{"compound": "Ni3Mo2O6", "space_group": "C2/m", "method": "r²SCAN+U", "largest local moment [μ_B]": 1.73, "saturation magnetisation μ_0M_s [T]": 0.00, "energy advantage of parallel spin alignment over the best alternative arrangement [meV per magnetic atom]": -95}
{"compound": "Zr10Bi3Sb3", "space_group": "P-62m", "method": "DFT (r2SCAN)", "mean Zr Bader volume [Å³]": 18.6, "mean Bi Bader volume [Å³]": 30.9, "mean Sb Bader volume [Å³]": 30.9}
{"compound": "two-layer AlSiTe3", "method": "r²SCAN+rVV10", "remark": "this method failed a lab check: work of separation", "interlayer separation energy [J/m^2]": 0.250}
{"compound": "CsPbGaF6", "space_group": "P312", "method": "DFT (r2SCAN)", "energy separation between the two highest valence bands [eV]": 1.38}
{"compound": "Ti3IrPdIn3", "space_group": "P-6", "method": "DFT (r2SCAN)", "theoretical density [g/cm^3]": 9.11}
{"compound": "MgCr2Se4", "space_group": "Fd-3m", "method": "DFT (r2SCAN)", "elastic constant C11 [GPa]": 96.4, "elastic constant C12 [GPa]": 59.2, "elastic constant C44 [GPa]": 39.2}
{"compound": "MnNi7As2", "space_group": "I4/mmm", "method": "DFT (r2SCAN)", "magnitude of the As quadrupole coupling constant [MHz]": 1.37, "As NQR frequency ν_NQR (highest line) [MHz]": 0.684}
{"compound": "Pd2As2O7", "space_group": "C2/c", "method": "DFT (r2SCAN)", "modulus of rigidity (G) [GPa]": 26.0, "Young's modulus E [GPa]": 67.2, "Poisson ratio": 0.29, "theoretical density [g/cm^3]": 5.30, "bulk modulus under hydrostatic loading [GPa]": 48.4, "Ranganathan–Ostoja-Starzewski anisotropy index": 5.4}
{"compound": "Sr2NiRh", "space_group": "R3m", "method": "r²SCAN+rVV10", "V_zz at the Ni nucleus [×10²¹ V/m²]": -3.71, "asymmetry parameter of the electric field gradient at Ni": 0.00, "magnitude of the Ni quadrupole coupling constant [MHz]": 14.5, "Ni NQR frequency ν_NQR (highest line) [MHz]": 7.27, "V_zz at the Rh nucleus [×10²¹ V/m²]": -0.43, "asymmetry parameter of the electric field gradient at Rh": 0.00}
{"compound": "Ag2Al", "space_group": "P4/nmm", "system": "(001) face, 12.0 Å thick film", "method": "AM05", "work function Φ [eV]": 4.35}
{"compound": "antiperovskite Mg3AsN", "space_group": "Pm-3m", "method": "DFT (r2SCAN)", "electronic contribution to the dielectric constant": 8.59, "frequency of the lowest Γ-point optical mode [cm⁻¹]": 141, "highest Γ-point phonon frequency including LO–TO splitting [cm⁻¹]": 629}
{"compound": "ZrTi4Pt", "space_group": "Cmmm", "method": "EAM (force field)", "remark": "doubtful: it relaxed to a cell whose proportions differ from the given one's by over 8%", "G_H [GPa]": 31.38, "modulus of elasticity (Hill average) [GPa]": 86.87, "maximum phonon frequency at Γ (simulation cell) [cm⁻¹]": 277.1, "energy of mixing ΔE_mix (reference states: Ti5Pt and Zr5Pt, both in space group Cmmm) [meV atom⁻¹]": -62.37, "isotropic Poisson ratio (VRH)": 0.384, "longitudinal wave speed c_L in a polycrystal [km/s]": 4.797}
{"compound": "Pd2ZnIn", "space_group": "P4/mmm", "method": "DFT (r2SCAN)", "intensity reflection coefficient at 450 nm [%]": 40, "intensity reflection coefficient at 550 nm [%]": 44, "intensity reflection coefficient at 633 nm [%]": 59, "intensity reflection coefficient at 650 nm [%]": 62}
{"compound": "Sr2MgRhZn6", "space_group": "R-3m", "method": "DFT (r2SCAN)", "CIELAB lightness L*": 82, "CIE a*": 6, "b*": 11, "C* value in CIELAB color space": 13}
{"compound": "Ca3Cd3PdO8", "space_group": "R-3m", "method": "DFT (r2SCAN)", "V_zz at the Ca nucleus [×10²¹ V/m²]": 2.90, "asymmetry parameter of the electric field gradient at Ca": 0.38, "magnitude of the Ca quadrupole coupling constant [MHz]": 2.86, "Ca NQR frequency ν_NQR (highest line) [MHz]": 0.605, "V_zz at the Cd nucleus [×10²¹ V/m²]": 6.98, "asymmetry parameter of the electric field gradient at Cd": 0.60}
{"compound": "TiNbSi", "space_group": "P-62m", "method": "DFT (r2SCAN)", "small-sphere absorption in water over the 400–700 nm range [μm²/μm³]": 14, "small-sphere absorption in water over the 700–1350 nm range [μm²/μm³]": 3.3}
{"compound": "magnesium carbodiimide", "space_group": "R-3m", "system": "at T = 600 K", "method": "DFT (r2SCAN)", "median group velocity of heat-carrying phonons [km/s]": 4.7}
{"compound": "Pd8CuSi2", "space_group": "Immm", "method": "PBEsol+DMFT", "highest long-lived on-site d-electron moment in the paramagnetic (PM) phase [μ_B]": 0.019, "largest unscreened (instantaneous) d-shell local moment [μ_B]": 0.708, "quasiparticle mass enhancement": 1.029}
{"compound": "Ti10O13N3", "space_group": "Cm", "method": "DFT (r2SCAN)", "modulus of rigidity (G) [GPa]": 98, "Young's modulus E [GPa]": 249}
{"compound": "FeSn2(CN)6", "space_group": "P-3", "method": "r²SCAN+rVV10 and r²SCAN", "vibrational frequency with the highest IR intensity [cm⁻¹]": 2090, "highest infrared intensity among the vibrational modes [km/mol]": 6648, "IR intensity summed over all modes [km/mol]": 11713, "highest polar LO phonon frequency [cm⁻¹]": 2136}
{"compound": "Cu(001)–baddeleyite-type HfO2(−111) interface", "method": "r²SCAN+rVV10 with HSE06 band edges", "barrier height Φ_Bn [eV]": 1.94}
{"compound": "CdZn2Te3", "space_group": "Cmc21", "method": "DFT (r2SCAN)", "theoretical density [g/cm^3]": 5.639, "mean NN distance [Å]": 2.676, "unit cell dimension a [Å]": 4.407, "b-axis length [Å]": 23.04, "length of lattice vector c [Å]": 7.261, "average of the 4 shortest interatomic distances from the Te site [Å]": 2.714}
{"compound": "Sr2Zn4Ge3Si", "space_group": "P-4m2", "method": "DFT (r2SCAN)", "Drude plasma energy ħΩ_p [eV]": 4.99, "rms band velocity at the Fermi level [×10⁵ m/s]": 9.92, "ρ_0λ product [×10⁻¹⁶ Ω m²]": 21.5, "minimum unscreened plasma frequency [eV]": 1.64, "maximum plasma frequency [eV]": 6.00, "resistivity scaling figure of merit ρλ for the best axis [×10⁻¹⁶ Ω m²]": 15.2}
{"compound": "Mg2HfPd3", "space_group": "P4/mmm", "method": "DFT (r2SCAN)", "small-sphere absorption in water over the 400–700 nm range [μm²/μm³]": 30, "small-sphere absorption in water over the 700–1350 nm range [μm²/μm³]": 5.4}
{"compound": "Y2Fe2B2C", "space_group": "C2/m", "system": "(20-1) surface, ending in B over Fe", "method": "DFT (r2SCAN)", "directionally averaged tensile surface stress [N/m]": 0.5}
{"compound": "BaB2S4", "space_group": "R-3c", "method": "r²SCAN+rVV10", "V_zz at the B nucleus [×10²¹ V/m²]": 2.47, "asymmetry parameter of the electric field gradient at B": 0.28, "magnitude of the B quadrupole coupling constant [MHz]": 2.43, "B NQR frequency ν_NQR (highest line) [MHz]": 1.23}
{"compound": "Y2Rh2Sb", "space_group": "Immm", "method": "DFT (r2SCAN)", "elastic constant C11 [GPa]": 202, "elastic constant C12 [GPa]": 92.5, "elastic constant C13 [GPa]": 90.6, "elastic constant C22 [GPa]": 221, "elastic constant C23 [GPa]": 59.0, "elastic constant C33 [GPa]": 170}
{"compound": "YRh2In", "space_group": "Fm-3m", "system": "(331) surface", "method": "DFT (r2SCAN)", "work function Φ [eV]": 3.52}
{"compound": "ZrTiSi", "space_group": "P4/nmm", "system": "1 + 1 superlattice", "method": "rSCAN", "mean density of states in a window of roughly ±0.4 eV centred on E_F [states/eV per atom]": 0.801}
{"compound": "SrMnCl4", "space_group": "P2/m", "method": "r²SCAN+rVV10", "average of the 6 shortest interatomic distances from the Sr site [Å]": 2.863}
{"compound": "CaGeWO6", "space_group": "P-31c", "method": "DFT (r2SCAN)", "energy separation between the two highest valence bands [eV]": 0.00}
{"compound": "TaVO5", "space_group": "P4/n", "system": "at T = 600 K", "method": "DFT (r2SCAN)", "wavenumber below which modes carry 50% of the heat in a polycrystal with 100 nm grains [cm⁻¹]": 81, "wavenumber below which modes carry 90% of the heat in a polycrystal with 100 nm grains [cm⁻¹]": 377}